Calculated properties

r²SCAN predicts that monoclinic Ti₄Rh₃Pd₂ (C2/m) has a DOS at the Fermi level of 0.59 per eV per atom.

r²SCAN predicts that monoclinic Au₃InGaSn (P2₁/m) has a DOS at the Fermi level of 0.30 per eV per atom.

r²SCAN predicts that tetragonal CrCuAl₂ (P4/mmm) has a DOS at the Fermi level of 0.46 per eV per atom.

r²SCAN predicts that orthorhombic BaSrAg₂ (Amm2) has a DOS at the Fermi level of 0.68 per eV per atom.

r²SCAN predicts that hexagonal Hf₆MnGa₂ (P6̄2m) has a DOS at the Fermi level of 0.77 per eV per atom.

r²SCAN predicts that tetragonal Y₂ScAu₂ (P4/mbm) has a DOS at the Fermi level of 1.04 per eV per atom.

r²SCAN gives tetragonal Mn₃Pt₄Ga (I4/mmm) a DOS at the Fermi level of 0.19 per eV per atom.

r²SCAN gives tetragonal Ni₄Rh₃Cu (I4/mmm) a DOS at the Fermi level of 0.80 per eV per atom.

r²SCAN predicts that tetragonal LaIrBN (P4/nmm) has a DOS at the Fermi level of 0.20 per eV per atom.

r²SCAN predicts that monoclinic TaFe₂Pt₈ (C2/m) has a DOS at the Fermi level of 0.65 per eV per atom.

r²SCAN predicts that tetragonal AgAu₃ (I4/mmm) has a DOS at the Fermi level of 0.26 per eV per atom.

r²SCAN predicts that monoclinic La₈CoRh₂Ir (P2/m) has a DOS at the Fermi level of 0.81 per eV per atom.